[r²SCAN] pyrite-type MgSe2: bulk modulus K = 55 GPa
[r²SCAN] NbCoPt2 [Pmmn]: bulk modulus K = 243 GPa
[DFT-LDA] MnFe2In [Fm-3m] (remark: not the ground state; doubtful): bulk modulus K = 209 GPa
[r²SCAN+U] Na2Cu3(SeO3)4 [P-1]: bulk modulus K = 20 GPa
[r²SCAN] strontium zincate [R-3m]: bulk modulus K = 65 GPa
[r²SCAN] Al20Si4P15 [I-4m2]: bulk modulus K = 85 GPa
[r²SCAN+rVV10] Au2BiSb2 [R-3m]: bulk modulus K = 75 GPa
[r²SCAN] La3Fe2In3 [C2/m]: bulk modulus K = 53 GPa
[r²SCAN] Sc2NS [R-3m]: bulk modulus K = 147 GPa
[r²SCAN] Mg2Cu2In [P4/mbm]: bulk modulus K = 71 GPa
[r²SCAN+rVV10] La4Sb2PTe [P2/m]: bulk modulus K = 64 GPa
[PET-OMat-S (machine-learned potential)] Ti2HfN3 [Immm]: bulk modulus K = 255 GPa